Calculated properties

When Ag2Au8NbTa (P4/mmm, No. 123) (superlattice with 2/2 periodicity) is calculated with r2SCAN meta-GGA, the density of states within about 0.4 eV of the Fermi level is 0.441 states/eV per atom.